First-principles data

- tetragonal CrSnGeO₆ (space group P4₂nm): r2SCAN+U electron density of states mass 7.3 m_e, effective density of conduction states at 300 K 4.9e+20 per cm³, distance to the next conduction band of its spin 0.00 eV, distance to the conduction bottom of the other spin 1.87 eV, hole mass 2.7 m_e, hole density of states mass 2.4 m_e
- Fr5NpO6 (space group C2/m): r2SCAN+rVV10 electron density of states mass 33 m_e, effective density of conduction states at 300 K 4.7e+21 per cm³, distance to the next conduction band 0.90 eV, hole mass 2.0 m_e, hole density of states mass 4.0 m_e, effective density of valence states at 300 K 2e+20 per cm³
- tetragonal lanthanum silver fluoride (LaAg₅F₈) (space group I-4m2): r²SCAN electron density of states mass 0.56 m_e, effective density of conduction states at 300 K 1.1e+19 per cm³, distance to the next conduction band 3.61 eV, hole mass 7.3 m_e, hole density of states mass 13 m_e, effective density of valence states at 300 K 1.2e+21 per cm³
- monoclinic CsRbCu₂ZrSe₄ (space group P2): r2SCAN+rVV10 electron density of states mass 0.71 m_e, effective density of conduction states at 300 K 1.5e+19 per cm³, distance to the next conduction band 0.43 eV, hole mass 2.4 m_e, hole density of states mass 3.3 m_e, effective density of valence states at 300 K 1.5e+20 per cm³
- tetragonal NH₄I: r2SCAN+rVV10 electron density of states mass 0.30 m_e, effective density of conduction states at 300 K 4.2e+18 per cm³, distance to the next conduction band 0.37 eV, hole mass 1.2 m_e, hole density of states mass 2.7 m_e, effective density of valence states at 300 K 1.1e+20 per cm³
- tetragonal SrSeO₄ (space group I4₁/a): r²SCAN electron density of states mass 0.53 m_e, effective density of conduction states at 300 K 9.7e+18 per cm³, distance to the next conduction band 1.48 eV, hole mass 8.8 m_e, hole density of states mass 17 m_e, effective density of valence states at 300 K 1.8e+21 per cm³
- FrNiI3 (space group P63/mmc): r2SCAN+U+rVV10 electron density of states mass 5.2 m_e, effective density of conduction states at 300 K 3e+20 per cm³, distance to the next conduction band of its spin 0.00 eV, hole mass 1.3 m_e, hole density of states mass 1.2 m_e, effective density of valence states at 300 K 3.2e+19 per cm³
- monoclinic lithium thallium protactinium telluride (LiTl₃Pa₂Te₆) (space group C2/m): r2SCAN+rVV10 electron density of states mass 7.9 m_e, effective density of conduction states at 300 K 5.6e+20 per cm³, distance to the next conduction band of its spin 0.00 eV, hole density of states mass 29 m_e, effective density of valence states at 300 K 3.9e+21 per cm³, distance to the next valence band of its spin 0.00 eV